Calculations on YTiSbO6 (P-31c) (at 300 K) with DFT (r2SCAN) yield a lattice thermal conductivity within one 100 nm grain (a) of 5.6 W/(m K), a lattice thermal conductivity within one 100 nm grain (b) of 5.6 W/(m K) and a lattice thermal conductivity within one 100 nm grain (c) of 4.7 W/(m K).
Calculations on Ca7Rh2Au2 (Imm2) with DFT (r2SCAN) yield a states at the Fermi level per eV per atom of its element (Ca 3d) of 0.29, a states at the Fermi level per eV per atom of its element (Rh 4d) of 0.19 and a states at the Fermi level per eV per atom of its element (Au 5d) of 0.025.
With vdW-DF-cx, we obtain for L12 Pt3Al a lowest optical phonon at the zone centre (negative if imaginary) of 101.8 cm⁻¹.
With r2SCAN+rVV10, we obtain for P4/mmm TiAl(101) on C2221 Y3TaO7(110) a shortest distance across of 1.89 Å and an interface dipole of 1.99 eV.
Calculations on O on Se's site in FeSbSe (P21/c) with r2SCAN with HSE06 band edges yield a unpaired electrons (charge +2) of 2 and a unpaired electrons (charge +1) of 1.
With r2SCAN with HSE06 band edges, we obtain for Cl on S's site in chalcopyrite AgAlS2 (I-42d) a zero phonon line (hole capture at charge 0) of 2.99 eV, a relaxation energy (hole capture at charge 0) of 0.87 eV, a mean phonon energy (hole capture at charge 0) of 22 meV, a lower bound on the Huang Rhys factor (hole capture at charge 0) of 39.3, a classical barrier to nonradiative capture (hole capture at charge 0) of 1.28 eV and an emission peak if radiative (hole capture at charge 0) of 2.12 eV.
Calculations on K2Al2Sb2O7 (P-3m1) with r2SCAN0 yield a static dielectric constant of 6.8.
With r2SCAN+rVV10, we obtain for Ba2NaO (#67) an interband ε2 (0.5 eV) of 39, an interband ε2 (0.75 eV) of 17, an interband ε2 (1 eV) of 9.1, an interband ε2 (1.25 eV) of 7.9, an interband ε2 (1.5 eV) of 5.9 and an interband ε2 (2 eV) of 1.9.